Calculated properties

CuSrAs [P6₃/mmc] / HSE06 / calculated band-gap energy 0.5 eV
Cu₄Co (100) surface [C2/m], 14.6 Å thick layer / PBE (remark: doubtful: it includes the strain energy of another functional's geometry) / γ_surf 1.6 J m-2
Sn₃Ba [P6₃/mmc] / PBE / density ρ 6.32 g/cm³ / ΔE vs. competing phases -18 meV per atom / cohesive energy 3.32 eV/atom / DOS(EF) 0.43 per eV per atom
NdAgBi2 [P4/nmm] / r2SCAN+rVV10 (remark: 4f moments left out) / net spin moment 0.0 μ_B/atom
Be [P63/mmc], at 10 GPa / r2SCAN / lowest zone-centre optic mode frequency (negative when imaginary) 500.9 cm⁻¹ / c-axis electron-phonon resistivity at 300 K 3.141 μΩ cm / electron-phonon interaction constant lambda 0.154 / mean free path of electrons at 300 K 83.48 nm; vs experiment: Be (P63/mmc) at ambient pressure: resistivity = 3.57 μΩ cm (along c, 298 K), electron–phonon coupling constant = 0.23 (by McMillan's formula)
Rb2TlCrF6 [Fm-3m] / r2SCAN+U / density ρ 4.89 g/cm³
MoW3Ge4Si4 [I4mm], In substituting for Si (next to 5 Ge, 1 Mo and 4 W), 25% In / WC / density of states N(E) averaged over approximately EF ± 0.4 eV 0.269 states/eV per atom
Al₃Zn₂Sb₃Se₂ [R3m] / HSE06 / heat of formation -0.5 eV/atom
Ni₂KS₂ [I4/mmm] / r2SCAN (remark: the magnetic order is undecided) / net spin moment 0.6 μ_B/atom
Y3TiN4 [Pm-3m] / PBE / V/N 13 A^3/atom
AlB2-type LuB₂ [P6/mmm] / r2SCAN / net spin moment 0.0 μ_B/atom
D022 Al₃Ti, at 9 gigapascals / r2SCAN / density of states N(E) averaged over approximately EF ± 0.2 eV 0.382 states/eV per atom / average Fermi velocity 5.140 10⁵ m/s